Calculated properties

With r²SCAN + SOC, we obtain for valence-band holes in Mg3S2Se (Cc, No. 9) a maximum PF/τ at room temperature of 13 ×10¹⁰ W/(m K² s), a maximum PF/τ at 600 K of 24 ×10¹⁰ W/(m K² s) and a maximum PF/τ at 900 K of 30 ×10¹⁰ W/(m K² s).